We ran r2SCAN on CrB-type scandium monosilicide (Cmcm, #63) and found that its unit cell volume (Z = 4) is 144.7 Å³.
We ran PBEsol on HfZr3V4Ge4 (I4mm, #107) and found that its cell volume V is 392.1 Å³ and its number of formula units Z is 2.
When Pb3SiGe4 (P-43m, #215) is calculated with PET-MAD-S 1.6 (machine-learned potential), the volume of the unit cell is 233.5 Å³ and the number of atoms in the cell is 8.
When cesium strontium fluoride (CsSrF3) (Pm-3m, #221) is calculated with PBEsol, the cell volume is 106.6 Å³ and the number of formula units Z is 1.
We ran r²SCAN+rVV10 on ZrSbSe (Immm, #71) and found that its unit cell volume (Z = 4) is 279.4 Å³ and its volume per atom is 23.28 Å³.
When orthorhombic YFeO3 (Pnma) is calculated with r²SCAN+U, the unit-cell volume is 225.8 Å³, the number of formula units Z is 4 and the volume per atom is 11.29 Å³.
We ran OFR2 on rock-salt InSe (Fm-3m) and found that its cell volume V is 196.6 Å³ and its number of atoms in the cell is 8.
When La2ScMo (Pmm2, #25) is calculated with LDA, the cell volume V (Z = 1) is 91.79 Å³ and the volume per atom is 22.95 Å³.